Simulation summary

Calculations on Sr2NiRh2 (space group Cmce, no. 64) with DFT (r2SCAN) yield a Sr 4d PDOS at E_F (states/eV/Sr atom) of 0.13, a Ni 3d PDOS at E_F (states/eV/Ni atom) of 0.61 and a Rh 4d PDOS at E_F (states/eV/Rh atom) of 0.67.

With DFT (r2SCAN), we obtain for a (103)-oriented surface of SmCu2Ge2 (space group I4/mmm, no. 139) a ΔE_N* (r2SCAN) of 0.14 eV.

Calculations on LiZnPO4 (space group I-4) (-0.5% uniaxial strain along [100]) with DFT (r2SCAN) yield a lowest zone-centre optic mode frequency (negative when imaginary) of 172.0 1/cm, an average electronic part of the relative permittivity of 2.596 and a mean long-wavelength refractive index of 1.611.

With r2SCAN+rVV10, we obtain for C2H12Cl6N6Sn (space group C2/c, no. 15) a ΔH_f of -0.65 eV per atom.